Task: estimate the r²SCAN+rVV10 result for K2BiPuSe4 [P2/m].
Answer: magnitude of m$_{s}$(Pu) with SOC 4.65 Bohr magnetons and total spin moment M$_{spin}$ with spin–orbit coupling (SOC) 4.85 μB per formula unit